First-principles data

LAK run on Al2P8Si3Zn3 (space group I-43m) finished: volume = 19.9 Å³/atom
HSEsol run on LuPPt (space group F-43m) finished: volume = 18.5 Å³/atom
r²SCAN run on GeRh2 (space group Pnma) finished: formation energy = -0.47 eV/atom
r²SCAN run on La2RuPt3Si4 (space group P-4m2) finished: permittivity at 633 nm (ε1) = 1.8, permittivity at 633 nm (ε2) = 16
HSE06 run on Na15SnGe8P (space group Cmcm) finished: calculated band gap = 0.22 eV
r²SCAN+rVV10 run on TeSe2 (space group C2) finished: calculated band gap = 0.75 eV
r²SCAN run on Cu4(NH3)(CN2)2 (space group P63mc) finished: highest phonon frequency = 3472 cm-1, highest longitudinal phonon frequency at gamma = 3466 cm-1, mean phonon frequency = 742 cm-1, Debye temperature of the mean phonon frequency = 1424 K, widest phonon gap = 1122 cm-1, zero point energy = 138.1 meV/atom
r²SCAN run on Sr12Cu5In (space group Immm) finished: volume = 36.3 Å³/atom
r²SCAN run on InLaPd (space group P-62m) (remark: without LO-TO splitting) finished: highest zone-center phonon = 157 cm-1
r²SCAN run on Cu2MoO3 (space group P21/m) finished: calculated band gap = 0.00 eV
r²SCAN run on GaIrRhSc (space group F-43m) finished: unscreened plasma energy of free electrons = 2.78 eV, lowest plasmon = 14.49 eV, plasmonic quality −ε1/ε2 at 633 nm = 0.17, sunlight absorbed by an opaque piece = 45 %, daylight through a 10 nm film = 32 %, mean interband ε2 from 800 to 2500 nm = 41
r²SCAN run on BGeLaO5 stillwellite (space group P31) finished: mean linear thermal expansion (1000 K) = 6.1 ppm/K, mean linear thermal expansion (1300 K) = 6.2 ppm/K
r²SCAN run on CaMg4Cu2 (space group Cmmm) finished: wavelength (dip in reflectance) = 440 nm, reflectance (dip in reflectance) = 68 %
r²SCAN with spin–orbit coupling run on BK2LiO3 (space group C2), holes in the valence band (remark: The holes are so heavy that they may hop rather than move in bands, which the calculation assumes) finished: highest power factor over relaxation time (300 K) = 9.5 ×10¹⁰ W/(m K² s), highest power factor over relaxation time (600 K) = 8.4 ×10¹⁰ W/(m K² s), highest power factor over relaxation time (900 K) = 7.6 ×10¹⁰ W/(m K² s)
r²SCAN run on Ga2GeO5 (space group Cmcm) finished: rms displacement along one axis at 298 K (Ga) = 0.070 Å, rms displacement along one axis at 298 K (Ge) = 0.060 Å, rms displacement along one axis at 298 K (O) = 0.085 Å
PBEsol run on Br6IrLiRb2 (space group P-3m1), +1.2% (11-20) biaxial strain finished: lowest optical phonon at the zone centre (negative if imaginary) = 21.16 cm⁻¹, mean electronic relative permittivity = 3.536, long-wavelength refractive index (mean over directions) = 1.881